First-principles data

At the HSE06 level, Ba4 O12 Sn3 Y1 (Im-3m) shows a calculated bandgap energy of 0.00 eV. According to r²SCAN+rVV10, Ac1 Ce1 S4 Tl2 (P2/m) has a mean Bader atomic volume of thallium of 31.8 Å3, a mean Bader atomic volume of cerium of 20.9 Å3, a mean Bader atomic volume of actinium of 24.6 Å3 and a mean Bader atomic volume of sulfur of 31.7 Å3. According to r²SCAN with spin–orbit coupling, p-type conduction in Bi2 Ca2 O5 (P2_1/c) has a thermopower at 300 K for a doping level of 1e+18 cm⁻³ of 553 μV/K, a thermopower at 300 K for a doping level of 1e+19 cm⁻³ of 359 μV/K, a thermopower at 300 K for a doping level of 1e+20 cm⁻³ of 188 μV/K and a thermopower at 300 K for a doping level of 1e+21 cm⁻³ of 53 μV/K. According to SG4, Zr5Co4Cu (P4/mmm) (remark: without LO-TO splitting) has a highest optical phonon frequency at Γ of 235 1/cm. According to r²SCAN+rVV10, Cd1 Ge2 P4 Zn1 (I-4) (temperature: 300) has a lattice thermal conductivity along the c axis at 300 K (BTE, r2SCAN) of 19.59 W m⁻¹ K⁻¹. At the r²SCAN+U level, Co1 Mg6 Ni1 O8 (P4/mmm) shows a density of states effective mass for electrons of 21 mₑ, an electron effective density of states (Nc) at 300 K of 2.5e+21 per cm³, a gap to the next-higher conduction band in the same spin channel of 0.03 eV, a hole mass of 4.1 mₑ, a mdh* of 5.1 mₑ and a Nv at 300 K of 2.9e+20 per cm³. At the r²SCAN+U level, a (001)-oriented surface of O5 Sr1 V2 (Pmmn) (top layer 2 O, then Sr) shows a calculated E_gap at the surface of 1.30 eV. At the r²SCAN+rVV10 level, At3 Ba6 Bi1 Se2 (C2/m) shows a calculated bandgap energy of 0.00 eV. According to r²SCAN+U, Ce2Br3Cl2 (C2/m) has an E_hull of 8 meV atom⁻¹ and a volumetric mass density of 4.58 g/cm^3. At the r²SCAN+rVV10 level, I5 Rb6 (C2/m) shows a mean Bader atomic volume of rubidium of 34.5 Å3 and a mean Bader atomic volume of iodine of 66.2 Å3. At the r²SCAN level, Ni1 Si3 Y1 (Cmmm) shows an RMS atomic displacement (Y, a axis, 298 K) of 0.064 Å, a root mean square displacement (RMSD) of Y along the crystallographic b axis at 298 K of 0.066 Å, a root-mean-square displacement of yttrium along the c axis at 298 K of 0.063 Å, an RMS atomic displacement (Ni, a axis, 298 K) of 0.068 Å, a root mean square displacement (RMSD) of Ni along the crystallographic b axis at 298 K of 0.060 Å and a root-mean-square displacement of nickel along the c axis at 298 K of 0.070 Å. According to LDA, the Sn_Ga defect in Al1 Ca1 Ga1 S4 (C2/c) (1 in 6) (remark: doubtful: it includes the strain energy of another functional's geometry) has a substitutional energy of 1.69 eV. According to r²SCAN+rVV10, Ge2 Rh1 Se2 Te2 (C2/m) has a Fermi-level DOS including spin-orbit effects of 0.31 per eV per atom. According to optB88-vdW, Mo substituting for Hf (site 2 of 2) in Hf2Zr2WC5 (R3m) (1 in 6) (remark: doubtful: the cells may differ in a second way, such as a distortion that only some of them made, so their differences needn't come from the stated change) has a density of states within about 0.4 eV of the Fermi energy of 0.264 states/eV per atom. According to r²SCAN+rVV10, amorphous In47Sn30Zr23 oxide (remark: a learned potential made the glass) has a specific mass of 6.53 g/cm^3. At the r²SCAN level, As3 Ga1 O9 (Cc) (remark: signs depend on the cell's orientation) shows a d11 of -0.1 pC/N, a d12 of 0.8 pC/N, a d13 of 0.1 pC/N, a d15 of 0.1 pC/N, a d24 of -4.4 pC/N and a d26 of 1.3 pC/N. At the r²SCAN level, Mg5Pd2AuIn2 (P4/mbm) shows an imaginary dielectric function ε2 (interband only) at 0.5 eV of 163, an imaginary dielectric function ε2 (interband only) at 0.75 eV of 80, an imaginary dielectric function ε2 (interband only) at 1 eV of 48, an imaginary dielectric function ε2 (interband only) at 1.25 eV of 32, an imaginary dielectric function ε2 (interband only) at 1.5 eV of 17 and an imaginary dielectric function ε2 (interband only) at 2 eV of 11. According to r²SCAN+U, Au1 Mn6 O24 P7 (P2_1/m) has a V/N of 11.9 Å³/atom. At the SevenNet-l3i5 (machine-learned potential) level, Ca1 O1 S3 Sb2 (Cm) shows a lowest zone-center optical phonon frequency (negative if imaginary) of -109.2 1/cm. At the r²SCAN level, B2 Mg1 O6 Pt1 (R-3) (at 600 K) shows a phononic part of the thermal conductivity for heat flow along the crystallographic a axis of 14 W m⁻¹ K⁻¹, a lattice thermal conductivity along [010] of 14 W m⁻¹ K⁻¹ and a lattice thermal conductivity along the c axis of 7.0 W m⁻¹ K⁻¹. At the r²SCAN level, In5 Rh1 Zr1 (P4/mmm) shows a plasma energy ħω_p of 4.89 eV, an rms band velocity at the Fermi level of 7.61 ×10⁵ m/s, a λ × ρ0 of 16.2 ×10⁻¹⁶ Ω m², a minimum plasma energy ħω_p of 3.55 eV, a largest principal plasma frequency of 5.43 eV and a ρλ along the most favorable axis of 13.3 ×10⁻¹⁶ Ω m². At the r²SCAN level, SrCaSi2P4 (I-4) (remark: signs depend on the cell's orientation) shows a second harmonic generation (SHG) coefficient d14 of 23.9 pm/V and a second harmonic generation (SHG) coefficient d31 of -5.45 pm/V. At the the study of doping limits (r²SCAN+rVV10, against HSE06's band edges) level, Ge1 Si3 (R-3m) shows an n-type doping limit (E_CBM − EF) of -1.28 eV. According to rev-vdW-DF2, a sheet of In2Ga2S3Se (Cm) (2 layers) has a cleavage energy Ecl of 0.26 J/m².